DFT results

r2SCAN+U predicts that Mn2V2O7 (space group P21/c) has a zz component of the Mn electric-field-gradient tensor in its principal axis system of 3.49 ×10²¹ V/m², a Mn-site field-gradient asymmetry parameter of 0.47, a magnitude of the Mn quadrupole coupling constant of 27.9 MHz, a max. NQR freq. (Mn) of 8.05 MHz, a zz component of the V electric-field-gradient tensor in its principal axis system of 5.26 ×10²¹ V/m² and a V-site field-gradient asymmetry parameter of 0.62. DFT-r2SCAN gives Sr2ZnSi (space group P21/m) a zz component of the Zn electric-field-gradient tensor in its principal axis system of 12.5 ×10²¹ V/m², a Zn-site field-gradient asymmetry parameter of 0.05, a magnitude of the Zn quadrupole coupling constant of 36.8 MHz, a max. NQR freq. (Zn) of 11.0 MHz, a zz component of the Si electric-field-gradient tensor in its principal axis system of -0.74 ×10²¹ V/m² and a Si-site field-gradient asymmetry parameter of 0.13. DFT-r2SCAN gives Cu3Ag2Au4 (space group C2/m) a zz component of the Ag electric-field-gradient tensor in its principal axis system of 2.66 ×10²¹ V/m² and an Ag-site field-gradient asymmetry parameter of 0.81. r2SCAN+rVV10 gives EuAl2Se4 (space group Cccm) a zz component of the Eu electric-field-gradient tensor in its principal axis system of 5.94 ×10²¹ V/m², a Eu-site field-gradient asymmetry parameter of 0.49, a magnitude of the Eu quadrupole coupling constant of 130 MHz, a max. NQR freq. (Eu) of 37.3 MHz, a zz component of the Al electric-field-gradient tensor in its principal axis system of -0.88 ×10²¹ V/m² and an Al-site field-gradient asymmetry parameter of 0.32. r2SCAN+rVV10 gives SrLaCuSeS2 (space group Cmcm) a zz component of the Se electric-field-gradient tensor in its principal axis system of -10.2 ×10²¹ V/m², a Se-site field-gradient asymmetry parameter of 0.88, a zz component of the S electric-field-gradient tensor in its principal axis system of 5.18 ×10²¹ V/m², a S-site field-gradient asymmetry parameter of 0.02, a magnitude of the S quadrupole coupling constant of 8.70 MHz and a max. NQR freq. (S) of 4.35 MHz. DFT-r2SCAN gives Sr2Rh2Si (space group C2/c) a zz component of the Si electric-field-gradient tensor in its principal axis system of 3.46 ×10²¹ V/m² and a Si-site field-gradient asymmetry parameter of 0.77. r2SCAN+U+rVV10 predicts that (NH4)2CrF5·6H2O (space group P-3c1) has a zz component of the N electric-field-gradient tensor in its principal axis system of 0.114 ×10²¹ V/m², a N-site field-gradient asymmetry parameter of 0.00, a magnitude of the N quadrupole coupling constant of 0.056 MHz, a max. NQR freq. (N) of 0.042 MHz, a zz component of the Cr electric-field-gradient tensor in its principal axis system of 0.58 ×10²¹ V/m² and a Cr-site field-gradient asymmetry parameter of 0.00. r2SCAN+rVV10 gives Sc5GeTe5 (space group C2/m) a zz component of the Ge electric-field-gradient tensor in its principal axis system of 4.70 ×10²¹ V/m², a Ge-site field-gradient asymmetry parameter of 0.20, a magnitude of the Ge quadrupole coupling constant of 22.3 MHz and a max. NQR freq. (Ge) of 3.70 MHz. r2SCAN+U predicts that Sr3YCrO6 (space group R-3c) has a zz component of the Sr electric-field-gradient tensor in its principal axis system of 5.08 ×10²¹ V/m², a Sr-site field-gradient asymmetry parameter of 0.55, a magnitude of the Sr quadrupole coupling constant of 37.5 MHz, a max. NQR freq. (Sr) of 6.09 MHz, a zz component of the Y electric-field-gradient tensor in its principal axis system of -18.4 ×10²¹ V/m² and an Y-site field-gradient asymmetry parameter of 0.00. DFT-r2SCAN predicts that MnNiIr2 (space group I4/mmm) has a zz component of the Mn electric-field-gradient tensor in its principal axis system of -1.57 ×10²¹ V/m², a Mn-site field-gradient asymmetry parameter of 0.00, a magnitude of the Mn quadrupole coupling constant of 12.6 MHz, a max. NQR freq. (Mn) of 3.77 MHz, a zz component of the Ni electric-field-gradient tensor in its principal axis system of 0.83 ×10²¹ V/m² and a Ni-site field-gradient asymmetry parameter of 0.00. DFT-r2SCAN predicts that Fe6IrSi (space group P4/mmm) has a zz component of the Si electric-field-gradient tensor in its principal axis system of 0.27 ×10²¹ V/m² and a Si-site field-gradient asymmetry parameter of 0.00. DFT-r2SCAN predicts that GdFe4Al8 (space group I4/mmm) has a zz component of the Gd electric-field-gradient tensor in its principal axis system of 8.12 ×10²¹ V/m², a Gd-site field-gradient asymmetry parameter of 0.00, a magnitude of the Gd quadrupole coupling constant of 249 MHz, a max. NQR freq. (Gd) of 125 MHz, a zz component of the Fe electric-field-gradient tensor in its principal axis system of -2.19 ×10²¹ V/m² and a Fe-site field-gradient asymmetry parameter of 0.24. r2SCAN+rVV10 gives SrIn2SnBr6 (space group R3) a zz component of the Sr electric-field-gradient tensor in its principal axis system of 2.05 ×10²¹ V/m², a Sr-site field-gradient asymmetry parameter of 0.00, a magnitude of the Sr quadrupole coupling constant of 15.1 MHz, a max. NQR freq. (Sr) of 2.52 MHz, a zz component of the Sn electric-field-gradient tensor in its principal axis system of 0.40 ×10²¹ V/m² and a Sn-site field-gradient asymmetry parameter of 0.00. r2SCAN+rVV10 predicts that InRuF6 (space group C2/m) has a zz component of the In electric-field-gradient tensor in its principal axis system of -9.14 ×10²¹ V/m², an In-site field-gradient asymmetry parameter of 0.81, a magnitude of the In quadrupole coupling constant of 171 MHz, a max. NQR freq. (In) of 26.9 MHz, a zz component of the Ru electric-field-gradient tensor in its principal axis system of -16.4 ×10²¹ V/m² and a Ru-site field-gradient asymmetry parameter of 0.18. DFT-r2SCAN predicts that Ni9IrGa2 (space group P4/mmm) has a zz component of the Ga electric-field-gradient tensor in its principal axis system of 0.02 ×10²¹ V/m². r2SCAN+rVV10 predicts that BaPdPtSb2 (space group I4/mmm) has a zz component of the Ba electric-field-gradient tensor in its principal axis system of 2.66 ×10²¹ V/m², a Ba-site field-gradient asymmetry parameter of 0.00, a magnitude of the Ba quadrupole coupling constant of 15.2 MHz, a max. NQR freq. (Ba) of 7.58 MHz and a zz component of the Pd electric-field-gradient tensor in its principal axis system of 1.63 ×10²¹ V/m².